Simulation summary

r2SCAN predicts that orthorhombic Mg4PdPt5 in Pmmm has an absorption cross section per unit volume of a small sphere in water from 400 to 700 nm of 19 μm²/μm³ and an absorption cross section per unit volume of a small sphere in water from 700 to 1350 nm of 4.9 μm²/μm³.
r2SCAN predicts that cubic CaMgPdAg in F-43m has an absorption cross section per unit volume of a small sphere in water from 400 to 700 nm of 44 μm²/μm³ and an absorption cross section per unit volume of a small sphere in water from 700 to 1350 nm of 1.3 μm²/μm³.
r2SCAN gives trigonal LaMgZn2Si2 in P-3m1 an absorption cross section per unit volume of a small sphere in water from 400 to 700 nm of 11 μm²/μm³ and an absorption cross section per unit volume of a small sphere in water from 700 to 1350 nm of 5.6 μm²/μm³.
r2SCAN predicts that tetragonal Mg5Rh3 in I4/mmm has an absorption cross section per unit volume of a small sphere in water from 400 to 700 nm of 26 μm²/μm³ and an absorption cross section per unit volume of a small sphere in water from 700 to 1350 nm of 5.0 μm²/μm³.
r2SCAN predicts that TbRu2Ge2 in I4/mmm has an absorption cross section per unit volume of a small sphere in water from 400 to 700 nm of 17 μm²/μm³ and an absorption cross section per unit volume of a small sphere in water from 700 to 1350 nm of 8.1 μm²/μm³.
r2SCAN gives monoclinic Ir3PdSi4 in Pm an absorption cross section per unit volume of a small sphere in water from 400 to 700 nm of 8.1 μm²/μm³ and an absorption cross section per unit volume of a small sphere in water from 700 to 1350 nm of 5.6 μm²/μm³.
r2SCAN gives monoclinic Y2RhCu in P2_1/m an absorption cross section per unit volume of a small sphere in water from 400 to 700 nm of 17 μm²/μm³ and an absorption cross section per unit volume of a small sphere in water from 700 to 1350 nm of 6.4 μm²/μm³.
r²SCAN+rVV10 gives tetragonal Ca4Pd3Bi8 in P-4m2 an absorption cross section per unit volume of a small sphere in water from 400 to 700 nm of 33 μm²/μm³ and an absorption cross section per unit volume of a small sphere in water from 700 to 1350 nm of 3.6 μm²/μm³.
r2SCAN gives orthorhombic Dy2Ni2Al in Immm an absorption cross section per unit volume of a small sphere in water from 400 to 700 nm of 18 μm²/μm³ and an absorption cross section per unit volume of a small sphere in water from 700 to 1350 nm of 5.3 μm²/μm³.
r2SCAN predicts that orthorhombic LaCu2AsN in Cmcm has an absorption cross section per unit volume of a small sphere in water from 400 to 700 nm of 13 μm²/μm³ and an absorption cross section per unit volume of a small sphere in water from 700 to 1350 nm of 12 μm²/μm³.
r2SCAN predicts that tetragonal IrAgIn4 in I4/mcm has an absorption cross section per unit volume of a small sphere in water from 400 to 700 nm of 17 μm²/μm³ and an absorption cross section per unit volume of a small sphere in water from 700 to 1350 nm of 4.7 μm²/μm³.
r2SCAN gives tetragonal Nb2VIr9 in P4/mmm an absorption cross section per unit volume of a small sphere in water from 400 to 700 nm of 6.3 μm²/μm³ and an absorption cross section per unit volume of a small sphere in water from 700 to 1350 nm of 2.5 μm²/μm³.